Simulation summary

CaCoFeLaO₆ (space group Pc) | r²SCAN+U | energy above the hull (EAH) 19 meV per atom | crystal density 5.82 g/cm^3
NaAlMo2O8 (space group C2/c) | r²SCAN | energy above the hull (EAH) 0.0 meV per atom | cohesive energy 5.63 eV atom⁻¹ | crystal density 3.66 g/cm^3; vs experiment: density 3.638 g/cm³ (monoclinic, theoretical density from crystal structure)